DFT results

C20H11N3 (#2) by r2SCAN+rVV10 shifted to the HSE06 gap → calculated absorption onset relative to the band gap 0.08 eV, optical absorption edge at 10 μm⁻¹ (direct transitions only) 2.09 eV, maximum theoretical PV efficiency for a 0.5-micrometer-thick absorber (direct absorption only) 20.9 %